tetragonal Ir-Pt compound IrPt5 [No. 123] was studied in vdW-DF3-opt2, where its average volume per atom equals 15.2 Å^3/atom.

monoclinic SrCrSeO6 [No. 5] was studied in DFT (r2SCAN), where its energy above the hull (EAH) equals 125 meV/atom, its cohesive energy equals 4.60 eV atom⁻¹ and its crystal density equals 4.58 g/cm3.

Within DFT (r2SCAN), the O vacancy (V(O)) in InGaZnO4 glass (mean over sites, Fermi level at the valence band's top, against O2 molecules) (remark: the same calculation in HSE06 failed its lab check; a learned potential made the glass) is found to have a defect formation energy (q = +2) of -0.24 eV and a defect formation energy (q = 0) of 3.68 eV.

Within r2SCAN with spin–orbit coupling, Pt3Sb [I4/mmm] (remark: The undoped crystal's own electrons and holes change the coefficient by 10 μV/K or more up to 10²¹ per cm³ at 300 K, up to 10²¹ at 600 K and up to 10²¹ at 900 K, and the second set's often at heavier doping and lower temperature too. Those values, of which some even have their sign reversed, hang on the overlap, and on giving electrons and holes the same relaxation time. HSE06 gives these bands no gap) is found to have an undoped electrical conductivity over relaxation time along the a axis at 300 K of 76 ×10¹⁸ per Ω m s, an undoped electrical conductivity over relaxation time along the a axis at 600 K of 77 ×10¹⁸ per Ω m s, an undoped electrical conductivity over relaxation time along the a axis at 900 K of 80 ×10¹⁸ per Ω m s, an undoped electrical conductivity over relaxation time along the c axis at 300 K of 18 ×10¹⁸ per Ω m s, an undoped electrical conductivity over relaxation time along the c axis at 600 K of 17 ×10¹⁸ per Ω m s and an undoped electrical conductivity over relaxation time along the c axis at 900 K of 16 ×10¹⁸ per Ω m s.

Within MS2, orthorhombic BaV2O6·H2O [No. 19] is found to have an average volume per atom of 13.7 Å^3/atom.

Within DFT (r2SCAN), orthorhombic Y-Zr-Pt compound YZrPt [No. 62] is found to have an Y-4d N(EF) per eV per Y atom of 0.83, a Zr-4d N(EF) per eV per Zr atom of 0.89 and a Pt-5d N(EF) per eV per Pt atom of 0.16.

Neutral N on the S site (N(S)) in hexagonal Sc2NS [No. 194] (32-atom cell, from the pure elements) was studied in AM05 (remark: doubtful: it includes the strain energy of another functional's geometry), where its defect formation enthalpy ΔHf equals 1.80 eV.

Within DFT (r2SCAN), AgCuHgGeS4 [I-4] is found to have a root mean square atomic displacement (Ag, ∥ c, 298 K) of 0.181 Å, a r.m.s. amplitude of thermal vibration of Ag transverse to the c-axis at T = 298 K of 0.163 Å, a root mean square atomic displacement (Cu, ∥ c, 298 K) of 0.136 Å, a r.m.s. amplitude of thermal vibration of Cu transverse to the c-axis at T = 298 K of 0.141 Å, a root mean square atomic displacement (Hg, ∥ c, 298 K) of 0.175 Å and a r.m.s. amplitude of thermal vibration of Hg transverse to the c-axis at T = 298 K of 0.150 Å.

Within DFT (r2SCAN), orthorhombic Cs-K-Pb compound Cs3KPb4 [No. 63] is found to have an energy above the hull (EAH) of 23 meV/atom, a cohesive energy of 2.14 eV atom⁻¹, a crystal density of 5.35 g/cm3 and a ΔEf with SOC of -0.399 eV atom⁻¹.

orthorhombic SrMg2ReN4 (strontium magnesium rhenium nitride) [No. 31] was studied in DFT (r2SCAN), where its net spin moment equals 0.00 Bohr magnetons per atom.

Within r2SCAN+U, monoclinic Ca2FeReO6 (calcium iron rhenium oxide) [No. 14] is found to have a minimum Re–O interatomic distance of 1.88 Å, a minimum Fe–O interatomic distance of 2.02 Å and a minimum Ca–O interatomic distance of 2.33 Å.

Within DFT (r2SCAN), monoclinic La-Ir-Zn compound La2Ir2Zn3 [No. 12] is found to have a bulk modulus B0 of 98 GPa.

tetragonal Ir-Pt compound IrPt [No. 129] was studied in DFT (r2SCAN), where its Re(ε) at 633 nm equals -28 and its imaginary permittivity ε″ at 633 nm equals 28.

Within DFT (r2SCAN), Pd2Ag2AuIn2 [C2/m] is found to have an avg. Bader charge (Pd) of -0.33 e, an avg. Bader charge (Ag) of 0.00 e, an avg. Bader charge (Au) of -0.61 e and an avg. Bader charge (In) of 0.64 e.

Within r2SCAN+D3(BJ), BeAg2TiO4 [I-42m] (remark: without LO-TO splitting) is found to have a highest phonon wavenumber at q = 0 (without LO–TO splitting) of 740 cm⁻¹.

Electrons in monoclinic Ag2Ga2TeS3 [No. 5] was studied in HSE06 with spin–orbit coupling, where its absolute Seebeck coefficient S(T = 600 K) at doping level N = 1e+18 cm⁻³ equals -358 uV/K, its absolute Seebeck coefficient S(T = 600 K) at doping level N = 1e+19 cm⁻³ equals -174 uV/K and its absolute Seebeck coefficient S(T = 600 K) at doping level N = 1e+20 cm⁻³ equals -54 uV/K.

orthorhombic BaTa2O6 (barium tantalum oxide) [No. 51] was studied in DFT (r2SCAN), where its effective electron mass in the b direction equals 0.31 m0, its electron effective mass along c equals 0.81 m0 and its electron effective mass along [100] equals 31 m0.

Within DFT (r2SCAN), orthorhombic Pd4CuTe (palladium copper telluride) [No. 63] is found to have a DOS at the Fermi level (SOC included) of 0.62 per eV per atom.

Within DFT (LDA), the cubic Ta-Mn-Fe-Sn compound TaMnFeSn (110) surface [No. 216] (12.9 Å film) is found to have a net spin moment of 0.33 Bohr magnetons per atom.

Ca2GaRhO6 [P21/c] was studied in hybrid DFT (HSE06), where its calculated direct band gap equals 0.84 eV.

Within DFT (r2SCAN), rhombohedral InGaO2 (indium gallium oxide) [No. 166] is found to have a ΔEf of -1.64 eV atom⁻¹.

Within DFT (r2SCAN), the tetragonal Hf-Au compound HfAu (101) surface [No. 129] (terminated by a half layer of Hf over Hf and, on the other side, terminated by a half layer of Hf over Au) is found to have a surface energy γ̄ (mean of top and bottom surfaces) of 2.07 J m⁻² and an average of the principal surface stresses (mean of both faces, tension positive) of 2.4 N/m.

orthorhombic Pd-Pt-Au compound PdPtAu4 [No. 38] was studied in DFT (r2SCAN), where its electron occupation of the 4d subshell per palladium atom equals 9.5, its centroid of the occupied Pd 4d PDOS (EF = 0) equals -1.98 eV, its electron occupation of the 5d subshell per platinum atom equals 9.2, its centroid of the occupied Pt 5d PDOS (EF = 0) equals -2.38 eV, its electron occupation of the 5d subshell per gold atom equals 9.7 and its centroid of the occupied Au 5d PDOS (EF = 0) equals -4.11 eV.

rhombohedral LiTlGa2Cl8 (lithium thallium gallium chloride) [No. 148] was studied in r2SCAN+rVV10 shifted to the HSE06 gap, where its no(589 nm) equals 1.84 and its n (E ∥ c, λ = 589 nm) equals 1.83.